Computed values

Au2BaS2 (No. 141), electrons by HSE06 with spin–orbit coupling → maximum power factor per unit relaxation time (PF/τ) for Seebeck magnitudes ≥ 100 μV/K at 600 K 22 ×10¹⁰ W/(m K² s)
cubic InN, holes by HSE06 with spin–orbit coupling → peak thermoelectric power factor per relaxation time at 300 K 18 ×10¹⁰ W/(m K² s), peak thermoelectric power factor per relaxation time at 600 K 50 ×10¹⁰ W/(m K² s), peak thermoelectric power factor per relaxation time at 900 K 88 ×10¹⁰ W/(m K² s)
TlIO4 (No. 88), electrons by HSE06 with spin–orbit coupling → peak thermoelectric power factor per relaxation time at 300 K 13 ×10¹⁰ W/(m K² s), peak thermoelectric power factor per relaxation time at 600 K 32 ×10¹⁰ W/(m K² s), peak thermoelectric power factor per relaxation time at 900 K 43 ×10¹⁰ W/(m K² s)
ordered GeTe0.5Se0.5 (No. 166), holes by HSE06 with spin–orbit coupling → peak thermoelectric power factor per relaxation time at 300 K 56 ×10¹⁰ W/(m K² s), peak thermoelectric power factor per relaxation time at 600 K 130 ×10¹⁰ W/(m K² s), peak thermoelectric power factor per relaxation time at 900 K 200 ×10¹⁰ W/(m K² s)
Zn2Ge2AsP3 (No. 5), holes by r2SCAN with spin–orbit coupling → maximum power factor per unit relaxation time (PF/τ) for Seebeck magnitudes ≥ 100 μV/K at 300 K 12 ×10¹⁰ W/(m K² s)
chalcopyrite SnBeAs2 (No. 122), holes by r2SCAN with spin–orbit coupling (remark: The undoped crystal's own electrons and holes change the coefficient by 10 μV/K or more up to 10¹⁸ per cm³ at 900 K, and the second set's often at heavier doping and lower temperature too. Those values hang on the gap, and on giving electrons and holes the same relaxation time. r2SCAN usually makes a gap too narrow. HSE06 gives these bands a gap of 1.22 eV) → maximum power factor per unit relaxation time (PF/τ) for Seebeck magnitudes ≥ 100 μV/K at 300 K 6.3 ×10¹⁰ W/(m K² s), maximum power factor per unit relaxation time (PF/τ) for Seebeck magnitudes ≥ 100 μV/K at 600 K 24 ×10¹⁰ W/(m K² s), maximum power factor per unit relaxation time (PF/τ) for Seebeck magnitudes ≥ 100 μV/K at 900 K 56 ×10¹⁰ W/(m K² s)
AlSrSi5O2N7 (No. 1), electrons by HSE06 with spin–orbit coupling → peak thermoelectric power factor per relaxation time at 300 K 2.8 ×10¹⁰ W/(m K² s), peak thermoelectric power factor per relaxation time at 600 K 7.7 ×10¹⁰ W/(m K² s), peak thermoelectric power factor per relaxation time at 900 K 14 ×10¹⁰ W/(m K² s)
ZrHf2Mg3N6 (No. 12), electrons by r2SCAN with spin–orbit coupling → peak thermoelectric power factor per relaxation time at 300 K 11 ×10¹⁰ W/(m K² s), peak thermoelectric power factor per relaxation time at 600 K 30 ×10¹⁰ W/(m K² s), peak thermoelectric power factor per relaxation time at 900 K 54 ×10¹⁰ W/(m K² s)
Co2ZnSe4 (No. 227), electrons by r2SCAN with spin–orbit coupling (remark: The undoped crystal's own electrons and holes change the coefficient by 10 μV/K or more up to 10¹⁸ per cm³ at 300 K, up to 10¹⁹ at 600 K and up to 10²⁰ at 900 K, and the second set's often at heavier doping and lower temperature too. Those values hang on the gap, and on giving electrons and holes the same relaxation time. r2SCAN usually makes a gap too narrow. HSE06 gives these bands a gap of 0.91 eV) → maximum power factor per unit relaxation time (PF/τ) for Seebeck magnitudes ≥ 100 μV/K at 300 K 25 ×10¹⁰ W/(m K² s)
CaSc2S4 (Pnma), holes by r2SCAN with spin–orbit coupling → peak thermoelectric power factor per relaxation time at 300 K 5.2 ×10¹⁰ W/(m K² s), peak thermoelectric power factor per relaxation time at 600 K 13 ×10¹⁰ W/(m K² s), peak thermoelectric power factor per relaxation time at 900 K 24 ×10¹⁰ W/(m K² s)
Cu2SrBaS2F2 (No. 99), holes by r2SCAN with spin–orbit coupling → peak thermoelectric power factor per relaxation time at 300 K 15 ×10¹⁰ W/(m K² s), peak thermoelectric power factor per relaxation time at 600 K 26 ×10¹⁰ W/(m K² s), peak thermoelectric power factor per relaxation time at 900 K 34 ×10¹⁰ W/(m K² s)
SnZn2SiN4 (No. 82), electrons by HSE06 with spin–orbit coupling → peak thermoelectric power factor per relaxation time at 300 K 2.0 ×10¹⁰ W/(m K² s), peak thermoelectric power factor per relaxation time at 600 K 5.5 ×10¹⁰ W/(m K² s), peak thermoelectric power factor per relaxation time at 900 K 9.8 ×10¹⁰ W/(m K² s)
Cr2ScAgO8 (No. 119), holes by HSE06 with spin–orbit coupling → peak thermoelectric power factor per relaxation time at 300 K 5.3 ×10¹⁰ W/(m K² s), peak thermoelectric power factor per relaxation time at 600 K 9.2 ×10¹⁰ W/(m K² s), peak thermoelectric power factor per relaxation time at 900 K 9.2 ×10¹⁰ W/(m K² s)
MgSrP2O7 (No. 14), holes by r2SCAN with spin–orbit coupling (remark: The holes are so heavy that they may hop rather than move in bands, which the calculation assumes) → peak thermoelectric power factor per relaxation time at 300 K 8.3 ×10¹⁰ W/(m K² s)
YSeO4F (No. 12), electrons by r2SCAN with spin–orbit coupling → peak thermoelectric power factor per relaxation time at 300 K 8.6 ×10¹⁰ W/(m K² s), peak thermoelectric power factor per relaxation time at 600 K 22 ×10¹⁰ W/(m K² s), peak thermoelectric power factor per relaxation time at 900 K 30 ×10¹⁰ W/(m K² s)
LaCN2F (No. 63), holes by HSE06 with spin–orbit coupling → peak thermoelectric power factor per relaxation time at 300 K 4.7 ×10¹⁰ W/(m K² s), peak thermoelectric power factor per relaxation time at 600 K 13 ×10¹⁰ W/(m K² s), peak thermoelectric power factor per relaxation time at 900 K 23 ×10¹⁰ W/(m K² s)